DFT (LDA) predicts that Ti₂AlC MAX phase has a volume of the unit cell of 105.9 Å³, a number of atoms in the cell of 8 and a volume per atom of 13.23 Å³.

DFT-PBEsol gives Sn1 Te2 Zn1 (space group I4/mcm, tetragonal) a volume of the unit cell (16 atoms) of 417.1 Å³.

DFT-r2SCAN gives Pd2 Si1 Y1 (space group Pnma, orthorhombic) a volume of the unit cell of 280.3 Å³, a number of formula units Z of 4 and a volume per atom of 17.52 Å³.

DFT-HSE06 gives Be1 Na1 P1 (space group P4/nmm, tetragonal) a volume of the unit cell (6 atoms) of 93.88 Å³ and a volume per atom of 15.65 Å³.

DFT-r2SCAN gives Sc3TiPd4Sb4 (space group P-43m) a volume of the unit cell (12 atoms) of 251.8 Å³.

MACE-MPA-0 (machine-learned potential) predicts that BaPb2MgO (space group P4/mmm) has a volume of the unit cell (5 atoms) of 138.6 Å³.

HSEsol predicts that Be1 Ge1 La2 O6 (space group Fm3̄m, cubic) has a volume of the unit cell of 412.8 Å³, a number of atoms in the cell of 40 and a volume per atom of 10.32 Å³.

DFT-r2SCAN predicts that Ba1 Li1 S3 Y1 (space group P2₁/m, monoclinic) has a volume of the unit cell (12 atoms) of 297.6 Å³.

r2SCAN+rVV10 predicts that Sr(OH)Cl·2H₂O (space group Cm, monoclinic) has a volume of the unit cell (Z = 2) of 240.8 Å³.

r2SCAN+rVV10 predicts that Cu1 Ru2 Ta1 (space group I4̄m2, tetragonal) has a volume of the unit cell of 111.6 Å³ and a number of atoms in the cell of 8.

r2SCAN+rVV10 predicts that Au2 S4 Sn1 Sr1 (space group I222, orthorhombic) has a volume of the unit cell (16 atoms) of 398.4 Å³ and a volume per atom of 24.90 Å³.

PBE+D3 gives Au1 Zn2 (space group Fm3̄m, cubic) a volume of the unit cell of 217.7 Å³ and a number of atoms in the cell of 12.

PET-MAD-S 1.6 (machine-learned potential) predicts that zinc-blende HgSe (space group F-43m) has a volume of the unit cell (Z = 4) of 238.5 Å³.

PET-OMat-S (machine-learned potential) gives Hg2 Se1 Te5 Zn4 (space group P3m1, trigonal) a volume of the unit cell (Z = 1) of 371.0 Å³.

optB88-vdW predicts that Mg2SeTe (space group P3m1) has a volume of the unit cell of 123.2 Å³ and a number of formula units Z of 1.

DFT-r2SCAN gives Ag1 Cs2 K3 O2 Te1 (space group P4̄m2, tetragonal) a volume of the unit cell (9 atoms) of 308.2 Å³.

r2SCAN+rVV10 gives barium chloroplatinate (space group R3̄m, rhombohedral) a volume of the unit cell (hexagonal axes) of 606.7 Å³ and a number of atoms in the cell of 24.

MACE-MPA-0 (machine-learned potential) predicts that Ge1 Mg1 O7 Si2 (space group C2, monoclinic) has a volume of the unit cell (Z = 2) of 234.3 Å³.

DFT (LDA) gives CdSiN2 (space group Pna21) a volume of the unit cell of 185.2 Å³ and a number of formula units Z of 4.

DFT-r2SCAN predicts that Ir1 Mo1 Rh1 W1 (space group Pmmm, orthorhombic) has a volume of the unit cell (4 atoms) of 58.74 Å³ and a volume per atom of 14.68 Å³.

r2SCAN+rVV10 predicts that Al2 Bi6 Ca5 (space group Pbam, orthorhombic) has a volume of the unit cell (26 atoms) of 792.2 Å³.

DFT-r2SCAN gives Ge1 O20 Sb12 (space group I23, cubic) a volume of the unit cell (Z = 2) of 990.0 Å³.

PET-OMat-S (machine-learned potential) predicts that Co1 Pb1 Rh2 (space group I4/mmm, tetragonal) has a volume of the unit cell (8 atoms) of 125.1 Å³.

DFT (LDA) gives B2 LaMg a volume of the unit cell (2 atoms) of 57.52 Å³.